* Ti4CuNi (P4/mmm), at 8 GPa: DFT-PBEsol electronic DOS in a window of about ±0.2 eV centered on the Fermi energy 0.580 states/eV per atom
* BiCuS2 (Pnma): r2SCAN+rVV10 shifted to the HSE06 gap calculated absorption threshold measured from the band-gap energy 0.38 eV, energy at which direct absorption first reaches 10 per micrometre 1.98 eV, α_direct at λ = 589 nm 16 per μm, ideal solar cell efficiency for a 0.5 μm thick absorber with direct absorption only 21.5 %
* double perovskite Ca2FeWO6: r2SCAN+U shifted to the HSE06 gap calculated absorption threshold measured from the band-gap energy 0.17 eV, energy at which direct absorption first reaches 10 per micrometre 2.74 eV, α_direct at λ = 589 nm 0.00 per μm, ideal solar cell efficiency for a 0.5 μm thick absorber with direct absorption only 13.5 %
* Ti3Ir2Ga3 (P-62m): DFT (r2SCAN) width of the energy range where the principal components of Re ε differ in sign 0.00 eV, interband ε_2 averaged over 800–2500 nm 54
* HfTiAg4Al2 (P-6m2): DFT-PBEsol frequency of the lowest Γ-point optical mode (negative values denote imaginary frequencies) 77.97 1/cm
* ZrBe (Cmcm): DFT (r2SCAN) zirconium 4d density of states at the Fermi energy per eV per zirconium atom 0.95
* Cu2InAlS3Se (P1): DFT (r2SCAN) enthalpy of formation -0.77 eV per atom
* WSi2C3 (Imm2), +0.75% uniaxial strain along [001]: hybrid DFT (HSE06) calculated bandgap 0.00 eV
* Ba2ZnSn (Fm-3m): DFT (r2SCAN) minimum Ba–Sn interatomic distance 3.63 angstrom, minimum Ba–Zn interatomic distance 3.63 angstrom
* SrCu2O2 (I41/amd): DFT (r2SCAN) bulk modulus B 83 GPa
* YTiO3 (Cc): r2SCAN+U b-axis electron effective mass 1.8 m0, conduction-band effective mass along a 1.9 m0
* Ti3C2N (P-3m1): DFT (r2SCAN) bulk modulus B 274 GPa
* YCo2Zn5 (Immm): DFT (r2SCAN) V/N 15.7 Å³/atom
* Ag2PdHg2Cl8 (C2/m): rVV10 calculated smallest direct gap 1.168 eV
* barium vanadium sulfide (C2221), (110) surface plane, 22.9 Å film: hybrid DFT (HSE06) surface electron affinity (EA) 3.10 eV
* MgHgS2 (P3m1), F replacing S (F_S), site 1b at 1/3 2/3 0.1: hybrid DFT (HSE06) (remark: further charges may be stable) (+1/-1) CTL above the VBM 1.70 eV, (+1/-1) CTL below the CBM 0.03 eV